Simulation summary

1. Zr4PtAl (#97): r²SCAN energy above hull 28 meV/atom, cohesive energy 5.93 eV/atom, states at Fermi level 0.91 per eV per atom, unenhanced Sommerfeld coefficient 12.90 mJ/(mol K²), density 7.93 g/cm³, formation energy with spin-orbit coupling -0.593 eV/atom
2. ScHfTi2O4 (#10), cell parameters taken from ScHfTi2N4: PBEsol+DMFT electronic heat capacity coefficient γ 12.792 mJ/(mol K²)
3. TiNbRu2 (Pm-3m): r2SCAN, harmonic, at constant volume harmonic heat capacity at 298 K by r2SCAN 93.6 J/(mol K)
4. η-carbide Mo3Ni3C: r²SCAN energy above hull 45 meV/atom, cohesive energy 5.54 eV/atom, states at Fermi level 1.10 per eV per atom, unenhanced Sommerfeld coefficient 18.20 mJ/(mol K²), density 9.53 g/cm³
5. InAlS3 (#36): r2SCAN+rVV10 vibrational entropy (50 K) 14.5 J/(mol K), vibrational entropy (100 K) 43.0 J/(mol K), vibrational entropy (200 K) 97.5 J/(mol K), vibrational entropy (298 K) 138.5 J/(mol K), vibrational entropy (600 K) 219.5 J/(mol K), vibrational entropy (1000 K) 282.0 J/(mol K)
6. CsMgPO4 (P21/c): r²SCAN vibrational entropy (50 K) 28.0 J/(mol K), vibrational entropy (100 K) 64.4 J/(mol K), vibrational entropy (200 K) 121.1 J/(mol K), vibrational entropy (298 K) 165.2 J/(mol K), vibrational entropy (600 K) 262.5 J/(mol K), vibrational entropy (1000 K) 344.4 J/(mol K)
7. ZnRu2O5 (#31): PET-OMat, harmonic, on a structure that the potential relaxed and DFT didn't ratio of the lowest phonon gap's upper edge to its lower (1 if there is no gap) by a learned potential 1, zero-point energy by a learned potential 69.9 meV per atom, vibrational entropy at 298 K by a learned potential 137.6 J/(mol K)
8. AlCr4S8 (#216): r²SCAN isochoric heat capacity (50 K) 51 J/(mol K), isochoric heat capacity (100 K) 140 J/(mol K), isochoric heat capacity (200 K) 248 J/(mol K), isochoric heat capacity (298 K) 285 J/(mol K), isochoric heat capacity (600 K) 313 J/(mol K), isochoric heat capacity (1000 K) 320 J/(mol K)